Simulation summary

We ran r2SCAN+U on SrCeInBr6 (space group P-31c) and found that its site moments (Ce) is 1.01 μB. When orthorhombic IrFeSi (space group Pnma, orthorhombic) is calculated with r2SCAN, the site moments (Fe) is 2.73 μB, the site moments (Ir) is 0.17 μB and the site moments (Si) is -0.05 μB. We ran r2SCAN+U on CoPtF6 (space group R-3) and found that its site moments (Co) is 2.64 μB. When hexagonal Co$_{2}$AsTe (space group P$\bar{6}$m2, hexagonal) is calculated with r2SCAN, the site moments (Co) is 1.41 μB, the site moments (As) is -0.12 μB and the site moments (Te) is -0.05 μB. We ran r2SCAN+U+rVV10 on Ni5PdBr12 (space group C2/m) and found that its site moments (Pd) is -1.13 μB. When La6Co13Pb (space group I4/mcm) is calculated with r2SCAN, the site moments (Pb) is -0.04 μB. When cubic Cu$_{3}$Li$_{4}$KCl$_{12}$ (space group Im$\bar{3}$, cubic) is calculated with r2SCAN, the site moments (Cu) is 0.40 μB and the site moments (Cl) is 0.05 μB. We ran r2SCAN+U+rVV10 on CaMnCl6 (space group C2) and found that its site moments (Mn) is 3.16 μB. When trigonal Re$_{2}$MnAc$_{3}$N$_{8}$ (space group P$\bar{3}$m1, trigonal) is calculated with r2SCAN, the site moments (Mn) is 3.83 μB and the site moments (Re) is -0.06 μB. We ran r2SCAN on orthorhombic Pd$_{6}$Fe$_{2}$Ge (space group Fmmm, orthorhombic) and found that its site moments (Fe) is 3.43 μB. When monoclinic Sn$_{2}$GaCa$_{8}$ (space group C2/m, monoclinic) is calculated with r2SCAN, the site moments (Ga) is -0.07 μB. When C11H13CuNO6 (space group P21) is calculated with r2SCAN+rVV10, the site moments (N) is 0.04 μB and the site moments (Cu) is 0.68 μB. When Ca2FeIr3Ga4 (space group P-4m2) is calculated with r2SCAN, the site moments (Ca) is -0.03 μB and the site moments (Fe) is 2.80 μB. When tetragonal PtRhFeMo (space group I$\bar{4}$m2, tetragonal) is calculated with r2SCAN, the site moments (Mo) is -0.57 μB, the site moments (Fe) is 3.06 μB, the site moments (Rh) is 0.14 μB and the site moments (Pt) is 0.06 μB. When monoclinic ZnRh$_{4}$Ni (space group C2/m, monoclinic) is calculated with r2SCAN, the site moments (Ni) is 0.66 μB. When trigonal NpCaRbBr$_{6}$ (space group P$\bar{3}$1c, trigonal) is calculated with r2SCAN+U, the site moments (Np) is 3.78 μB. When rhombohedral Pd$_{4}$Pu$_{3}$ (space group R$\bar{3}$, rhombohedral) is calculated with r2SCAN, the site moments (Pu) is 4.87 μB. When tetragonal NiCo$_{2}$Sc$_{5}$ (space group I4/mcm, tetragonal) is calculated with r2SCAN, the site moments (Co) is -0.70 μB and the site moments (Ni) is -0.05 μB. When Cu3NpCl8 (space group P-1) is calculated with r2SCAN+rVV10, the site moments (Np) is 2.94 μB. We ran r2SCAN on tetragonal RuCo$_{3}$ (space group I4/mmm, tetragonal) and found that its site moments (Ru) is 1.30 μB. We ran r2SCAN+rVV10 on monoclinic EuCa$_{2}$I$_{6}$ (space group C2/m, monoclinic) and found that its site moments (Eu) is 6.93 μB. When monoclinic PuAu$_{2}$Cl$_{6}$ (space group C2/c, monoclinic) is calculated with r2SCAN+rVV10, the site moments (Pu) is 3.95 μB. When monoclinic HfCrSe$_{4}$ (space group P2/m, monoclinic) is calculated with r2SCAN+rVV10, the site moments (Cr) is 2.73 μB. When CuV4Te8 (space group F-43m) is calculated with r2SCAN+rVV10, the site moments (Cu) is 0.03 μB and the site moments (V) is 1.76 μB. When monoclinic UCe$_{2}$Rb$_{3}$Se$_{6}$ (space group C2/m, monoclinic) is calculated with r2SCAN+rVV10, the site moments (Ce) is 1.04 μB and the site moments (U) is 2.70 μB. We ran r2SCAN on rhombohedral Co$_{4}$MnTi$_{3}$ (space group R$\bar{3}$m, rhombohedral) and found that its site moments (Mn) is 3.52 μB. When cubic InNi$_{4}$Zr (space group F$\bar{4}$3m, cubic) is calculated with r2SCAN, the site moments (Ni) is 0.08 μB. We ran r2SCAN on tetragonal Rh$_{6}$FeTa (space group P4/mmm, tetragonal) and found that its site moments (Ta) is -0.05 μB and its site moments (Fe) is 3.42 μB. When Ca2(O2)F5 (space group Cmmm) is calculated with r2SCAN, the site moments (O) is 0.32 μB.